First-principles data

With optB86b-vdW, we obtain for PtCuAl₄ (space group R3̄m) a conventional cell volume (hexagonal axes, 18 atoms) of 299.9 Å³ and a volume per atom of 16.66 Å³.

With DFT-r2SCAN, we obtain for Mg₂Al (space group Fddd) a conventional cell volume (48 atoms) of 1016 Å³ and a volume per atom of 21.16 Å³.

Calculations on CuAu-type CuInS₂ with DFT-PBEsol yield a conventional cell volume of 83.17 Å³ and a number of atoms in the cell of 4.

Calculations on Zn4TaPN6 (space group Cm) with DFT-HSE06 yield a conventional cell volume (Z = 2) of 278.0 Å³.

With SevenNet-l3i5 (machine-learned potential), we obtain for ScY₂GaN₄ (space group Cmmm) a conventional cell volume (16 atoms) of 209.9 Å³.

With HSE06+D3, we obtain for CaCl2-type CaBr₂ a conventional cell volume of 188.2 Å³ and a number of atoms in the cell of 6.

With r²SCAN+rVV10, we obtain for NbNi₃P₃ (space group Amm2) a conventional cell volume (Z = 20) of 1782 Å³ and a volume per atom of 12.73 Å³.

Calculations on Co₅GaAl₄ (space group P4/mmm) with PET-OMat-S (machine-learned potential) yield a conventional cell volume of 116.6 Å³ and a number of atoms in the cell of 10.

Calculations on Cu₂CdGeTeSSe₂ (space group Cm) with DFT-PBEsol yield a conventional cell volume (Z = 2) of 367.3 Å³.

Calculations on CuAgCdGeS₂Te₂ (space group P1) with DFT-PBEsol yield a conventional cell volume of 197.7 Å³, a number of atoms in the cell of 8 and a volume per atom of 24.71 Å³.

With DFT (LDA), we obtain for EuGe₂ (space group P6/mmm) a conventional cell volume (3 atoms) of 63.87 Å³ and a volume per atom of 21.29 Å³.

With DFT-PBE, we obtain for TiMo₂C₃ (space group P6̄m2) a conventional cell volume of 125.9 Å³, a number of formula units Z of 2 and a volume per atom of 10.49 Å³.